r2SCAN+rVV10 predicts that Rb2Na2CdP2 (R-3m) has an energy above the convex hull of 60 meV per atom, an E_coh of 2.16 eV per atom and a mass density of 2.82 g/cm³.
r2SCAN+rVV10 gives rhombohedral InGaZnO4(11-20)/tetragonal PbTiO3(100) a work per unit area to separate the interface into two free surfaces of 1.84 J m-2, a smallest cross-interface atomic separation of 1.99 Å and a potential step due to the interface dipole of 0.13 eV.
r2SCAN+U gives the (01-12) facet of rhombohedral NiPdO3 (R-3) (top layer 2 O, then Ni) a local magnetic moment of the topmost Ni atoms of 1.59 Bohr magnetons.
r²SCAN gives TbNiAl2 (Cmcm) a plasma energy ħω_p along a of 4.7 eV, a Drude plasma frequency along b of 3.8 eV and a plasma frequency ω_p along c of 3.1 eV.
r²SCAN gives orthorhombic YPd4P2 (Pnma) a principal component of the electric field gradient at the yttrium site of -3.44 ×10²¹ V/m² and an asymmetry parameter of the electric field gradient at Y of 0.55.
r2SCAN+rVV10 shifted to the HSE06 gap predicts that monoclinic K2Li2USe4 (C2/m) has a theoretical energy difference ΔE (absorption onset minus band gap) of 0.43 eV, a direct optical absorption onset E_onset at 10 μm⁻¹ of 3.18 eV, a direct optical absorption coefficient α at λ = 589 nm of 0.00 per μm and a photovoltaic efficiency limit of a 0.5 μm film from direct optical transitions of 7.5 %.
r2SCAN with spin–orbit coupling predicts that monoclinic Pb2Te3 (C2/c) (remark: The undoped crystal's own electrons and holes change the coefficient by 10 μV/K or more up to 10¹⁸ per cm³ at 300 K, up to 10¹⁹ at 600 K and up to 10²⁰ at 900 K, and the second set's often at heavier doping and lower temperature too. Those values hang on the gap, and on giving electrons and holes the same relaxation time. r2SCAN usually makes a gap too narrow. HSE06 gives these bands a gap of 0.42 eV) has a 300 K conductivity-to-relaxation-time ratio (undoped) of 0.016 ×10¹⁸ per Ω m s, a 600 K conductivity-to-relaxation-time ratio (undoped) of 0.70 ×10¹⁸ per Ω m s and a 900 K conductivity-to-relaxation-time ratio (undoped) of 3.0 ×10¹⁸ per Ω m s.
PBEsol+SOC predicts that tetragonal UFe2Si2 (I4/mmm) has a net spin moment of 0.0 Bohr magnetons per atom.
r²SCAN gives tetragonal AgBiPdF6 (P42nm) a m_e* (DOS) of 20 m0, a conduction band effective density of states N_c at 300 K of 2.3e+21 per cm³, an energy offset of the next same-spin conduction band of 0.00 eV, a m_h* of 9.8 m0, a m_h* (DOS) of 8.2 m0 and a 300 K effective density of valence-band states N_V of 5.9e+20 per cm³.
PET-OMat-S (machine-learned potential) gives substitutional Zn on the Si site (Zn(Si)) in tetragonal Pd5SnSi (P4/mmm) (1 in 4) a substitution energy E_sub of 1.5 eV.
HSE06 predicts that the (101) surface of SnGeSe4 (P-42c) (15.1 Å film) has a surface ionization potential of 5.7 eV.
r²SCAN gives Cu2AlBS4 (I-4) (remark: signs depend on the cell's orientation) a piezoelectric modulus e14 of 0.11 C/m2, a piezoelectric modulus e15 of -0.12 C/m2, a piezoelectric modulus e31 of -0.14 C/m2 and a piezoelectric modulus e36 of -0.02 C/m2.